Co3Ru3NbTa in P-4m2 | PBEsol | conventional cell volume 104.1 Å³ | number of atoms in the cell 8
LuIrSi in Pnma | r²SCAN | volume of the conventional unit cell 204.0 Å³ | number of atoms in the cell 12
AlMo5Nb6 in Immm | r²SCAN | conventional cell volume 401.4 Å³ | number of formula units Z 2
In4ScLa3 in P4/mmm | r²SCAN | conventional cell volume (8 atoms) 229.1 Å³
CaSb2 in P21/m | PBE | conventional cell volume 171.9 Å³ | number of formula units Z 2
Bi2Pt3Se2 in I213 | PBE | unit-cell volume 653.2 Å³ | number of atoms in the cell 28 | volume per atom 23.33 Å³
GaGeSb in R-3m | r²SCAN+SOC | unit-cell volume (hexagonal axes, Z = 6) 484.7 Å³
KB3CN2 in Amm2 | r²SCAN | conventional cell volume (14 atoms) 182.4 Å³